At the HSE06+SOC level, electrons in Sr2CrN3 [P-1] shows a S at carrier concentration 1e+18 cm⁻³ and T = 300 K of -575 μV K⁻¹, a S at carrier concentration 1e+19 cm⁻³ and T = 300 K of -378 μV K⁻¹, a S at carrier concentration 1e+20 cm⁻³ and T = 300 K of -192 μV K⁻¹ and a S at carrier concentration 1e+21 cm⁻³ and T = 300 K of -59 μV K⁻¹.

At the r2SCAN meta-GGA level, orthorhombic Ru2Si [Pnma] shows a B0 of 281 GPa.

At the r2SCAN meta-GGA level, monoclinic Zr8CO3 [C2/m] shows an elastic constant C44 of 114 GPa, an elastic constant C55 of 77.0 GPa, an elastic constant C66 of 71.8 GPa, an elastic constant C15 of 2.1 GPa, an elastic constant C25 of 36.0 GPa and an elastic constant C35 of -28.1 GPa.

According to r²SCAN shifted to the HSE06 gap, monoclinic Mo2O11P2 [P21/m] has a refractive index for 589 nm light polarised parallel to the b-axis of 1.98, a refractive index n at 14° from [100] (λ = 589 nm) of 2.04 and an index of refraction at 589 nm for light polarized 29° from the c-axis of 2.08.

At the MACE-MPA-0 (machine-learned potential) level, Ca2HfZrP4 [P2/m] (on the lattice of Sr2HfZrP4) shows a lowest ω_opt(Γ) (< 0 if imaginary) of 78.63 cm-1.

According to r2SCAN meta-GGA, tetragonal Zn2GdLaSb2O2 [P4mm] has a mn* parallel to the (001) plane of 0.14 mₑ and an electron m* (∥ c) of 2.1 mₑ.

At the r²SCAN+rVV10 level, the ZrNBr/ZrSe3 vdW heterojunction shows an interlayer binding energy of 14.47 meV/Å^2, an interlayer spacing of 3.537 Å and an interfacial dipole shift of -0.024 eV.

At the r2SCAN meta-GGA level, Sr4Bi2O9 [P21/c] shows a density-of-states mass of conduction electrons of 0.99 mₑ, a 300 K effective density of conduction-band states NC of 2.5e+19 per cm³, a CB1–CB2 separation of 0.00 eV, a valence-band hole effective mass of 28 mₑ, a hole DOS effective mass of 16 mₑ and an effective density of states in the valence band at 300 K of 1.6e+21 per cm³.

At the PBEsol+DMFT at 600 K with a fixed double counting level, tetragonal Co2KN2 [I4/mcm] (double counting: fixed, bands: pbesol, kelvin: 600) shows a minimum of the magnetic-ion character at the VBM and at the CBM (DMFT, 0 if gapless or if the gap is set by a wide band) of 0.00 %.

According to r2SCAN meta-GGA, hexagonal ZnFe3Nb2 [P63/mmc] has a computed band-gap energy of 0.0 eV.

At the r²SCAN+rVV10 level, orthorhombic BiLa6S4 [Cmcm] shows a distance between the nearest lanthanum and sulfur atoms of 2.86 Å and a distance between the nearest lanthanum and bismuth atoms of 3.27 Å.

According to r2SCAN meta-GGA, Zr on Sc's site next to interstitial H in cubic Sc2O3 [Ia-3] has a metastable charge-state transition level (+1/+2) referenced to the VBM of 4.14 eV, a metastable charge-state transition level (0/+1) referenced to the VBM of 1.13 eV, a metastable charge-state transition level (−1/0) referenced to the VBM of 4.70 eV and a metastable charge-state transition level (−2/−1) referenced to the VBM of 4.58 eV.

At the r²SCAN+rVV10 shifted to the HSE06 gap level, orthorhombic CaAgNaCl4 [Imma] shows a na(589 nm) of 1.70, a refractive index for 589 nm light polarised parallel to the b-axis of 1.72 and a refractive index along the c axis at 589 nm of 1.72.

According to r²SCAN+U shifted to the HSE06 gap, orthorhombic AlMnF5 [Cmcm] has a na(589 nm) of 1.43, a refractive index for 589 nm light polarised parallel to the b-axis of 1.42 and a refractive index along the c axis at 589 nm of 1.42.

According to HSE06 hybrid DFT, trigonal AlGa4InN6 [P3m1] has a computed direct gap Eg,dir of 2.237 eV.

At the rev-vdW-DF2 level, rhombohedral MoVS2Se2 [R3m] (-1.6% biaxial strain in the (0001) plane) shows a volume of 18 Å^3/atom.